First-principles data

Formula  Symmetry  System  Method  Remark  Result
tetragonal CuAl$_2$(110)/hexagonal AlN(11$\bar{2}$0) interface, lattice match 2  -  -  r2SCAN+rVV10 with HSE06 band edges  this method failed a lab check: a barrier's change between two metals on one substrate  Φ$_{Bn}$ 2.20 eV; Φ$_{Bp}$ 3.45 eV
tetragonal Ti$_5$Si$_4$(001) on a cubic KBr(100) substrate  -  -  r2SCAN+rVV10  -  minimum interfacial distance 2.62 angstrom; interface dipole 1.56 eV
AgVO$_3$  R$\bar{3}$, No. 148  at 300 K  r²SCAN  -  phonon thermal conductivity (κ$_{ph}$) 2.4 W/(m K); lattice thermal conductivity κ$_{pure}$ of isotopically pure material 2.4 W/(m K); phonon thermal conductivity κ$_{ph}$ in grains of size 100 nm 2.1 W/(m K); lattice thermal diffusivity α$_L$ 0.87 mm²/s; C$_V$ 2.71 MJ/(m³ K); heat-capacity-weighted anharmonic phonon linewidth as a percentage of frequency 6.7
Ti$_2$FePtSb$_2$  I$\bar{4}$2d, No. 122  -  evGW0@r2SCAN  -  calculated energy gap 1.05 eV